Calculated properties

Crystal	Symmetry	Method	Field gradient Vzz (Mg) [×10²¹ V/m²]	Field gradient's asymmetry (Mg)	Quadrupole coupling size (Mg) [MHz]	Highest NQR line (Mg) [MHz]	Field gradient Vzz (Rh) [×10²¹ V/m²]	Field gradient's asymmetry (Rh)
orthorhombic MgRh<sub>2</sub>Al<sub>3</sub>	Cmcm	r2SCAN meta-GGA	3.67	0.65	17.7	4.95	-8.13	0.03